Compound  Space group  Theory  Result
Ge5 La8 Te1  I-4  r2SCAN  saturation magnetization 0.042 T; spin polarization of the density of states at the Fermi level 31 %
Ni14GaAl  P4/mmm  r2SCAN  saturation magnetization 0.56 T; spin polarization of the density of states at the Fermi level -71 %
Cu2 Ge1 La5  I4/mcm  r2SCAN  saturation magnetization 0.038 T; spin polarization of the density of states at the Fermi level 1 %
Cs2 F5 O1 Rb1 V1  I4mm  r2SCAN+U  saturation magnetization 0.060 T
Cr1 F8 In1 Na2  Cmmm  r2SCAN+U  saturation magnetization 0.22 T
Co3 Ru1 S8  R-3  r2SCAN  saturation magnetization 0.20 T; spin polarization of the density of states at the Fermi level 100 %
Li3 Pu2 S6 Zr1  C2/m  r2SCAN  saturation magnetization 0.52 T; spin polarization of the density of states at the Fermi level 100 %
Fe4 V1 Zr3  P4/mmm  r2SCAN  saturation magnetization 0.28 T; spin polarization of the density of states at the Fermi level -7 %
Cl8 Cs3 Mn1 Rb3  R-3m  r2SCAN+U+rVV10  saturation magnetization 0.10 T
Ag2 La6 N1  P21/c  r2SCAN  saturation magnetization 0.032 T; spin polarization of the density of states at the Fermi level 3 %
SrEuAg2Te2F2  P4mm  r2SCAN  saturation magnetization 0.45 T
Y3Mg2C  Cmmm  r2SCAN  saturation magnetization 0.12 T; spin polarization of the density of states at the Fermi level -26 %
Ac1 F8 Li2 Np1  I-4  r2SCAN+U  saturation magnetization 0.28 T
Cr3 O8 Ra2 Y1  P4/mmm  r2SCAN+U  saturation magnetization 0.22 T; spin polarization of the density of states at the Fermi level -55 %
La6FeSn2S14  P3  r2SCAN  saturation magnetization 0.083 T
Ga1 Mg4 Y5  P4/mmm  r2SCAN  saturation magnetization 0.039 T; spin polarization of the density of states at the Fermi level 8 %